monoclinic CrSe2O6 [P2_1/c] by r2SCAN meta-GGA → total magnetic moment 2.00 μB per formula unit
monoclinic CaAg7BeAl7Te16 [P2] by HSEsol → total spin moment 0.00 μB per formula unit
cubic KLaFeTaO6 [F-43m] by DFT (PBEsol) (remark: doubtful: the cells may be in different spin or electronic states, so their differences needn't come from the stated change; another spin order may be lower) → total magnetic moment 4.68 μB/formula unit
tetragonal LiZnAlAs2 [P-4m2] by r2SCAN meta-GGA → net magnetisation per formula unit 0.00 Bohr magnetons
monoclinic GeSiN2S [C2] by r2SCAN+rVV10 → net moment 0.00 μB/formula unit
monoclinic Sr5Co2MnO10 [Cm] by r2SCAN meta-GGA (remark: another spin order may be lower) → magnetic moment 10.82 μB per formula unit
KNaPo2 [P63/mmc] by r2SCAN+rVV10 → magnetic moment 0.00 μB per formula unit
tetragonal Eu4BiSbO [I4mm] by r2SCAN+rVV10 → total magnetic moment 28.0 μB/formula unit
ZrTaGa4 [Pmmm] by r2SCAN meta-GGA → total spin moment 0.00 μB/formula unit
Ce4CNCl2 [P2/m] by r2SCAN meta-GGA → total magnetic moment 0.00 μB per formula unit
monoclinic YSc3O6 [P2_1/m] by r2SCANh → magnetic moment per formula unit 0.00 μB
PdV2Br4Cl2 [C2/m] by r2SCAN+U+rVV10 → magnetic moment per formula unit 0.00 μB
orthorhombic CoGeTe [Pbca] by r2SCAN+rVV10 → total spin moment per formula unit 0.00 μB
MnNi [P4/mmm] by r2SCAN+D4 → total spin moment 4.79 μB/formula unit
orthorhombic V2SnWS8 [Pmm2] by HISS (remark: another spin order may be lower) → net moment per formula unit 2.22 μB
BaCo4O8 [R-3] by r2SCAN+U → total magnetic moment 0.00 μB per formula unit
rhombohedral MgHfO3 [R3c] by r2SCAN meta-GGA → magnetic moment per formula unit 0.00 μB
Sr2Cu2US5 [C2/m] by r2SCAN meta-GGA → magnetic moment per formula unit 2.0 μB
brannerite-type CuV2O6 [C2/m] by r2SCAN meta-GGA → total magnetic moment 0.00 μB/formula unit
Mo2InGaO8 [Imm2] by r2SCAN meta-GGA (remark: another spin order may be lower) → total magnetic moment 2.00 μB/formula unit
pyrochlore Ca2Os2O7 by r2SCAN+U → net moment 0.00 μB/formula unit
rhombohedral EuTiAs2 [R-3m] by r2SCAN meta-GGA (remark: the magnetic order is undecided) → net moment per formula unit 0.00 μB
cubic RbPtCrF6 [F-43m] by r2SCAN+U → net moment 5.00 μB/formula unit
rhombohedral YMg9 [R-3m] by r2SCAN meta-GGA (remark: the magnetic order is undecided) → magnetic moment 0.15 μB per formula unit